At the DFT (PBEsol) level, Pb2Zn2S3Se (R-3m) shows a unit-cell volume (hexagonal axes, 24 atoms) of 501.6 Å³.
At the r2SCAN+rVV10 level, monoclinic K1 Nd1 S4 Si1 (P21) shows a unit-cell volume of 349.7 Å³, a number of formula units Z of 2 and a volume per atom of 24.98 Å³.